Simulation summary

Crystal; Symmetry; Theory; Result
Tl3HoEr2Te6; C2/m; r2SCAN+rVV10; "nearest-neighbour bond length d(Er–Te) 3.06 Å; nearest-neighbour bond length d(Ho–Te) 3.06 Å; nearest-neighbour bond length d(Tl–Te) 3.42 Å"
triclinic C44H28; P-1, no. 2; r2SCAN+rVV10; "nearest-neighbour bond length d(C–H) 1.08 Å; nearest-neighbour C–C distance 1.37 Å"
tetragonal cesium potassium rhenium oxide (Cs2KReO4); I-4, no. 82; r2SCAN; "nearest-neighbour bond length d(Re–O) 1.82 Å; nearest-neighbour bond length d(K–O) 2.69 Å; nearest-neighbour bond length d(Cs–O) 3.01 Å"
orthorhombic yttrium aluminum selenide (Y5Al2Se2); Cmce, no. 64; r2SCAN; "nearest-neighbour Al–Al distance 2.68 Å; nearest-neighbour bond length d(Y–Se) 3.00 Å"